DFT results

| crystal | symmetry | functional | computed gap of one spin [eV] |
|---|---|---|---|
| Pt₃AuO₆ | Cmmm, orthorhombic | hybrid DFT (HSE06) | 1.24 |